DFT results

Compound  Symmetry  Case  Functional  Result
ScIn(BO₃)₂  R-3  at 300 kelvin  r²SCAN  phonon frequency at 50% of cumulative κ_lat (grain size 100 nm) 114 cm⁻¹; phonon frequency at 90% of cumulative κ_lat (grain size 100 nm) 261 cm⁻¹
Zr2SnPtS8  P3m1  -  r2SCAN+D3(BJ)  theoretical density 4.805 g/cm³; mean nearest-neighbour distance 2.519 Å; lattice parameter a 3.632 Å; cell length c 22.77 Å; average S-site bond length (3 nearest neighbors) 2.519 Å
LaHg₂  P6/mmm  -  r²SCAN  mean-field estimate of the ordering temperature 96 K; paramagnetic Curie–Weiss temperature 96 K; width of the magnon spectrum 356 meV
CdNpBr₆  C2/m  -  r2SCAN+rVV10  Cd-site Vzz 6.93 ×10²¹ V/m²; (Vxx − Vyy)/Vzz at the Cd site 0.03